AgLaBaTeS2 in No. 63 | r²SCAN+rVV10 | electron DOS mass m_de 1.4 m0 | effective density of states at the conduction band edge at 300 K 3.9e+19 cm⁻³ | energy separation between the two lowest conduction bands 0.20 eV | effective mass of a hole (m*_h) 0.69 m0 | density-of-states mass m_d* for holes 1.6 m0 | hole effective density of states (Nv) at 300 K 5e+19 cm⁻³
DyCu2InO4 in P-3m1 | r2SCAN | electron DOS mass m_de 0.58 m0 | effective density of states at the conduction band edge at 300 K 1.1e+19 cm⁻³ | energy separation between the two lowest conduction bands 2.39 eV | effective mass of a hole (m*_h) 3.2 m0 | density-of-states mass m_d* for holes 11 m0 | hole effective density of states (Nv) at 300 K 9.1e+20 cm⁻³
PtCoLa2O6 in No. 148 | r²SCAN+U | electron DOS mass m_de 5.5 m0 | effective density of states at the conduction band edge at 300 K 3.2e+20 cm⁻³ | splitting between the lowest CB and the next like-spin CB 0.15 eV | effective mass of a hole (m*_h) 2.5 m0 | density-of-states mass m_d* for holes 3.0 m0 | hole effective density of states (Nv) at 300 K 1.3e+20 cm⁻³
AgK2RbF4 in No. 63 | r2SCAN | electron DOS mass m_de 0.66 m0 | effective density of states at the conduction band edge at 300 K 1.3e+19 cm⁻³ | energy separation between the two lowest conduction bands 0.42 eV | effective mass of a hole (m*_h) 5.4 m0 | density-of-states mass m_d* for holes 13 m0 | hole effective density of states (Nv) at 300 K 1.2e+21 cm⁻³